Computed values

Calculations on orthorhombic scandium cobalt iridium boride (ScCoIr2B2) (Cccm) (+1% (010) biaxial strain) with r2SCAN yield a longest Sc bond length in the first coordination shell of 3.062 angstrom and an out-of-plane strain ε_⊥ for the (010) orientation of -0.780 %.